BaMnF4 (barium manganese fluoride) in Cmc2_1, No. 36, (1 0 0)-oriented surface, a half-occupied layer of BaMnF4 termination above BaMnF4, from the bulk band edges; r²SCAN+U; surface ionization energy 4.74 eV
Fe3PtNi2 in Cmmm, No. 65; r2SCAN meta-GGA; formation energy from the elements -0.19 eV/atom
Al5C3N in P63/mmc; r2SCAN meta-GGA; rms atomic displacement of aluminum per Cartesian direction at 0 K 0.046 Å; rms atomic displacement of carbon per Cartesian direction at 0 K 0.051 Å; rms atomic displacement of nitrogen per Cartesian direction at 0 K 0.048 Å
monoclinic HfO2 in P21/c, -3.6% uniaxial strain along [100]; r2SCAN meta-GGA (remark: without LO-TO splitting); maximum zone-center phonon frequency (no LO-TO splitting) 791 cm⁻¹; vs experiment: unstrained HfO2 (monoclinic, P21/c): highest zone-centre phonon = 774 cm⁻¹ (highest Raman-active mode, Raman spectroscopy)
Ba2SmMgN3 in Pc, No. 7; r2SCAN meta-GGA (remark: 4f moments left out); total magnetic moment per atom 0.00 μB/atom
ZrMo2O8 (zirconium molybdate) in P-3m1, No. 164, O vacancy (VO), Wyckoff position 2d (1/3, 2/3, 0.62), most favorable growth conditions for the defect; r²SCAN+rVV10 with HSE06 band edges (remark: further charges may be stable; The perfect crystal gains by a distortion that a defect or a carrier set off in another calculation, so it is probably unstable at 0 K, and these numbers are for the undistorted form); formation energy E_f of the defect with charge 0 for a Fermi level at the top of the valence band 3.04 eV
Mg2Pb2Se3Te in P1, No. 1; PET-MAD-S 1.6 (machine-learned potential); frequency of the lowest Γ-point optical mode (negative values denote imaginary frequencies) 39.29 cm⁻¹
chrysoberyl (beryllium aluminate), neutral Al vacancy (VAl), in the aluminum-rich limit; r2SCAN meta-GGA; formation enthalpy 12.83 eV
TiPt6Pd in P4/mmm, +2% biaxial strain in the (001) plane; HSE06 hybrid DFT; calculated energy band gap 0.00 eV
crystalline Zr3TiC4 on amorphous HfO2 with 7 O/nm² between them; r²SCAN with HSE06 band edges (remark: a learned potential made the glass; doubtful); Schottky barrier Φ_p 4.18 eV
Au3Bi5Sb in P31m, No. 157; r²SCAN+rVV10; mean Bader basin volume V_Bader of Au 25.1 Å3; mean Bader basin volume V_Bader of Bi 28.7 Å3; mean Bader basin volume V_Bader of Sb 28.2 Å3
HfCuSi in Pnma, No. 62; r2SCAN meta-GGA; mean imaginary dielectric constant ε₂ due to interband transitions at wavelengths of 800 to 2500 nm 27
Cu6As2Se in P4/nmm, No. 129; r2SCAN meta-GGA; formation energy from the elements -0.01 eV/atom
Ba2PaSb3 in C2/m, No. 12; r²SCAN+rVV10; energy above the convex hull 0.0 meV/atom; E_coh per atom 4.35 eV/atom; ρ_calc 6.37 g/cm³; ΔE_f with SOC -1.089 eV/atom
WPtAg in P4/nmm, No. 129, (001) biaxial strain, ε = -2.4%; GGA-PBEsol; frequency of the lowest Γ-point optical mode (negative values denote imaginary frequencies) 47.55 cm⁻¹
ZnIrF6 in P-31c, No. 163; SevenNet-0 (machine-learned potential); elastic stiffness constant C44 15.51 GPa; Hill-averaged Poisson ratio 0.273; polycrystalline longitudinal sound velocity 2.926 km s⁻¹; S-wave velocity of the polycrystalline material 1.634 km s⁻¹; Θ_D (elastic) 230.1 K